Calculated properties

[r²SCAN's bands fitted to HSE06's (with spin-orbit coupling)] LuAgMgTe₃ (space group R3m), temperature: 600, bands: hse06, carriers: electrons, doping: 19: Eg of the adopted band structure in HSE06 with spin-orbit interaction = 1.72 eV
[r²SCAN's bands fitted to HSE06's (with spin-orbit coupling)] Mg3CdO4 (space group Pmn21): Eg of the adopted band structure in HSE06 with spin-orbit interaction = 3.74 eV
[r²SCAN's bands fitted to HSE06's (with spin-orbit coupling)] AgIn₅Se₈ (space group P-42m): Eg of the adopted band structure in HSE06 with spin-orbit interaction = 1.19 eV
[r²SCAN's bands fitted to HSE06's (with spin-orbit coupling)] La₃GaTe₆ (space group Cmc2₁): Eg of the adopted band structure in HSE06 with spin-orbit interaction = 1.33 eV